monoclinic AgInGa₁₁ (C2/m, #12) / DFT-r2SCAN / conventional cell volume: 506.5 Å³ / number of formula units Z: 2
rhombohedral AgLaO₂ (R-3m, #166) / DFT-PBEsol / conventional cell volume (hexagonal axes, 12 atoms): 226.9 Å³
rhombohedral Li₂TlPBr₆ (R-3, #148) / AM05 / conventional cell volume (hexagonal axes): 899.0 Å³ / number of formula units Z: 3 / volume per atom: 29.97 Å³
Na2UF6 (P-3) / r²SCAN+U / conventional cell volume (18 atoms): 229.7 Å³
trigonal Ti₂CuAl₉ (P-3m1, #164) / DFT-r2SCAN / conventional cell volume (12 atoms): 184.1 Å³
monoclinic Bi₃O₄Cl (C2/c, #15) / r²SCAN+rVV10 / conventional cell volume: 592.6 Å³ / number of atoms in the cell: 32 / volume per atom: 18.52 Å³
tetragonal Sr₂GaNbO₆ (I4/m, #87) / SCAN / conventional cell volume (20 atoms): 244.9 Å³
Hf3TiRh4Si4 (Pm) / PET-OMat-S (machine-learned potential) / conventional cell volume: 186.6 Å³ / number of formula units Z: 1
cubic NiAl₇ (Fm-3m, #225) / DFT (LDA) / conventional cell volume (Z = 4): 463.4 Å³
tetragonal MoTaW₂ (P4/mmm, #123) / DFT-r2SCAN / conventional cell volume (Z = 1): 65.04 Å³
trigonal Mg₂Zn₂Ta₂O₉ (P-3c1, #165) / r²SCAN+rVV10 / conventional cell volume (Z = 2): 323.4 Å³
chalcopyrite AgTlSe₂ (I-42d, #122) / DFT-PBEsol / conventional cell volume: 454.4 Å³ / number of atoms in the cell: 16